DFT results

Zn2TiO4 (zinc titanium oxide) in Fd-3m was studied in r2SCAN meta-GGA, where its cell volume V (Z = 8) equals 600.3 Å³.
Within rSCAN, NbP (niobium phosphide) in P-6m2 is found to have a cell volume of 31.86 Å³, a number of formula units Z of 1 and a volume per atom of 15.93 Å³.
Within MACE-MPA-0 (machine-learned potential), GeBiSbTe4 in I-4m2 is found to have a conventional cell volume of 460.4 Å³ and a number of atoms in the cell of 14.
intermetallic V4TiNbGa4 in P4/m was studied in PET-MAD-S 1.6 (machine-learned potential), where its unit cell volume (10 atoms) equals 147.3 Å³.
Within r2SCAN+rVV10, CsCuCdTe2 (cesium copper cadmium telluride) in Cmme is found to have a unit cell volume of 686.4 Å³ and a number of formula units Z of 4.
cubic BaTiO3 in Pm-3m was studied in PET-MAD-S 1.6+D3(BJ) (machine-learned potential), where its volume of the unit cell (5 atoms) equals 63.09 Å³ and its volume per atom equals 12.62 Å³.
In4GaBAs6 in C222 was studied in DFT (PBEsol), where its volume of the conventional unit cell (24 atoms) equals 584.4 Å³.
Within HSE06 hybrid DFT, intermetallic Mg3La in Pm-3m is found to have a volume of the conventional unit cell (Z = 1) of 113.7 Å³.
ordered Hf0.25Zr0.75CoPdIn in P-43m was studied in DFT (PBEsol), where its volume of the conventional unit cell (16 atoms) equals 258.9 Å³.
Al2AsSb in P3m1 was studied in MACE-MPA-0 (machine-learned potential), where its volume of the conventional unit cell equals 105.5 Å³ and its number of formula units Z equals 1.
Within r2SCAN meta-GGA, CaAuAl in P4/nmm is found to have a unit cell volume (6 atoms) of 132.8 Å³.
intermetallic Nb3Ta2Mo2 in R-3m was studied in PET-OMAD-S (machine-learned potential), where its volume of the conventional unit cell (hexagonal axes) equals 353.9 Å³ and its number of atoms in the cell equals 21.
Within SevenNet-0 (machine-learned potential), Zn3As2 (zinc arsenide) in P42/nmc is found to have a unit cell volume (Z = 8) of 848.1 Å³.
Within LAK, NiAs-type AlAs is found to have a volume of the conventional unit cell of 73.29 Å³, a number of formula units Z of 2 and a volume per atom of 18.32 Å³.
Sr2PbO3 (strontium lead oxide) in Cm was studied in r2SCAN meta-GGA, where its cell volume V (Z = 2) equals 209.8 Å³.
In3Al2AsSb4 in I-4m2 was studied in r2SCAN meta-GGA, where its unit cell volume equals 625.4 Å³ and its number of formula units Z equals 2.
Within HISS+SOC, BaCa2Ag in P4/mmm is found to have a conventional cell volume (Z = 1) of 161.1 Å³.
SrSnO3 (strontium tin oxide) in Cmcm was studied in HSE06 hybrid DFT, where its volume of the conventional unit cell (Z = 4) equals 263.7 Å³.
Within SCAN, CsNaTe (cesium sodium telluride) in P-6m2 is found to have a cell volume V of 128.8 Å³ and a number of atoms in the cell of 3.
intermetallic Y8Ru3Pd21 in Fm-3m was studied in r2SCAN meta-GGA, where its cell volume (256 atoms) equals 4390 Å³.
intermetallic TaMo8 in I4/mmm was studied in r2SCAN meta-GGA, where its cell volume equals 286.5 Å³, its number of atoms in the cell equals 18 and its volume per atom equals 15.92 Å³.
Within SevenNet-l3i5 (machine-learned potential), Pb4HgZnTe6 in P3m1 is found to have a cell volume V of 503.8 Å³ and a number of formula units Z of 1.
Mg2CdAs2 (magnesium cadmium arsenide) in P-4m2 was studied in PET-OMat-S (machine-learned potential), where its unit cell volume equals 110.6 Å³ and its number of atoms in the cell equals 5.
GeP2 in Pa-3 was studied in PET-OMat-S (machine-learned potential), where its unit cell volume (12 atoms) equals 220.6 Å³ and its volume per atom equals 18.38 Å³.